Simulation summary

V5Ru (Cmmm) was studied in r2SCAN, where its dNN(V–V) equals 2.55 angstrom and its first-neighbor distance r(V–Ru) equals 2.57 angstrom.
orthorhombic perovskite BaPuO3(001) (terminated by 2 O, with O beneath) was studied in r2SCAN, where its mean in-plane tensile surface stress equals 0.7 N/m.
Within HSE12s+SOC, ZrAuZn4 (P6/mmm) (-0.8% biaxial strain in the (11-20) plane) is found to have an average DOS within approximately ±0.2 eV of the Fermi level of 0.358 states/eV per atom.
Within PBEsol+DMFT at 600 K, paramagnetic, TiVN2 (Pmmn) is found to have a DMFT-calculated electronic gap of the paramagnet of 0.0 eV.
HfGe (Fm-3m) was studied in r2SCAN, where its C11 equals 279 GPa, its C12 equals 43.5 GPa and its C44 equals 35.0 GPa.
Within r2SCAN, Ca2EuTaO6 (Pc) is found to have a modulus of the Eu atomic spin moment with SO coupling of 5.92 μB and a net spin magnetisation including spin-orbit coupling of 5.98 μB per formula unit.
Within r2SCAN, Pd5Pt5Al2 (C2/m) is found to have a rigidity modulus of 64.7 GPa, an E of 176 GPa, a Poisson's ratio of 0.36, a mass density of 14.6 g/cm^3, an incompressibility K of 213 GPa and an A^U of 0.88.
Within r²SCAN+rVV10, GeTe2 (I-42d) is found to have a mean atoms-in-molecules (AIM) charge on Ge of 0.41 e and a mean atoms-in-molecules (AIM) charge on Te of -0.21 e.
Within r2SCAN, stannite Cu2HgGeTe4 (I-42m) is found to have a mass density of 6.59 g/cm^3, an energy above the lowest-energy combination of other phases of 1 meV atom⁻¹ and a cohesive energy (E_coh) of 2.80 eV per atom. Experiment gives it a density of 6.783 g/cm³ (stannite, 300 K, X-ray).
C6H18MgN4O12S2 (P-1) was studied in r²SCAN+rVV10, where its S quadrupolar coupling constant CQ (absolute value) equals 1.76 MHz and its highest S NQR frequency equals 0.891 MHz.
Within r²SCAN+rVV10, CaMg2SbAs (P3m1) is found to have an effective mass of holes in the a–b plane of 0.46 m0 and a c-axis hole effective mass of 0.91 m0.
Within PBEsol, Hg2SiS4 (I-42m) is found to have an average volume per atom of 24 Å³ per atom.
Within r2SCAN, Sc6MnSb2 (P-62m) is found to have a Js of 0.069 T and a spin polarization at EF of 11 %.
Within r2SCAN, Li2WO3(TeO3) (P2_1/c) is found to have a maximum polar-mode LO frequency ωLO of 961 cm⁻¹.
Within HSE06, Rb3RhH6 (Fm-3m) (at 1.5 GPa) is found to have an electron effective mass m* of 0.53 m0.
Within HSE06 + spin-orbit coupling, electrons in Mg3CdSe4 (P-43m) is found to have a Seebeck coefficient (1e+18 cm⁻³ doping, 300 K) of -283 μV/K, a Seebeck coefficient (1e+19 cm⁻³ doping, 300 K) of -113 μV/K and a Seebeck coefficient (1e+20 cm⁻³ doping, 300 K) of -29 μV/K.